Simulation summary

Mn2YCaO6 in #31 was studied in r2SCAN+U, where its formation energy equals -2.8 eV per atom.
Within r2SCAN+SOC, Ga2Mn in #123 is found to have a density of states within about 0.2 eV of the Fermi level of 0.401 states/eV per atom, a largest spin moment on one atom of 2.504 μB and a largest orbital moment on one atom, in size of 0.002 μB.
Si on Hf's site next to interstitial Cu in monoclinic HfO2 in P21/c was studied in PBE0, where its binding energy (positive if they attract) (Si_Hf(+1) + Cu_i(+2) → Si_Hf–Cu_i(+3)) equals 1.16 eV, its binding energy (positive if they attract) (Si_Hf(0) + Cu_i(+2) → Si_Hf–Cu_i(+2)) equals 1.21 eV, its binding energy (positive if they attract) (Si_Hf(0) + Cu_i(+1) → Si_Hf–Cu_i(+1)) equals 1.08 eV and its binding energy (positive if they attract) (Si_Hf(-1) + Cu_i(+1) → Si_Hf–Cu_i(0)) equals 1.66 eV.
Ni4Nb in #87 was studied in MACE-MPA-0 (machine-learned potential), where its elastic constant C44 equals 117.7 GPa, its Poisson's ratio (Hill average) equals 0.322, its longitudinal speed of sound in a polycrystal equals 5.994 km/s, its transverse speed of sound in a polycrystal equals 3.074 km/s and its elastic Debye temperature equals 445.1 K.
Electrons in the conduction band of HfBaSi3O9 in #188 was studied in r2SCAN with spin–orbit coupling, where its Seebeck coefficient at 600 K (doping 1e+18 per cm³) equals -556 μV/K, its Seebeck coefficient at 600 K (doping 1e+19 per cm³) equals -361 μV/K, its Seebeck coefficient at 600 K (doping 1e+20 per cm³) equals -190 μV/K and its Seebeck coefficient at 600 K (doping 1e+21 per cm³) equals -101 μV/K.
Within r2SCAN on a learned potential's paths, Al migration by the interstitial mechanism in δ-Ni2Al3 in P-3m1 (path: the easiest that leads in all three directions) is found to have a migration barrier in all three directions of 1.36 eV.
a ZrSeS/MoTe2 van der Waals heterostructure was studied in r2SCAN+rVV10 with HSE06 band edges (remark: this method failed a lab check: barrier for holes), where its hole barrier from the lower sheet into the upper equals 1.024 eV.
A neutral Cu vacancy in MgZr4Cu in P4/mmm (24-atom cell, from the pure elements) was studied in DFT-PBEsol, where its formation energy equals 1.1 eV.
Silicon replacing aluminum in SnAl4Se7 in #7 (2a (0, 0.06, 0), allowed μ_i giving the lowest defect ΔH_f) was studied in r2SCAN+rVV10 with HSE06 band edges (remark: further charges may be stable), where its formation energy with Fermi level at valence band top (charge +1) equals -1.02 eV and its formation energy with Fermi level at valence band top (charge -1) equals 3.42 eV.
Within r2SCAN+rVV10 with HSE06 band edges, MgCl2(0001) on InN(0001)A is found to have a valence offset (film less substrate) of -1.43 eV and a conduction offset (film less substrate) of 4.89 eV.
Within DFT-r2SCAN, BaIrZn2In in P4/mmm is found to have a bulk modulus of 74 GPa.
GaCuCl4 in #82 was studied in HSEsol, where its electron effective mass equals 0.48 electron masses.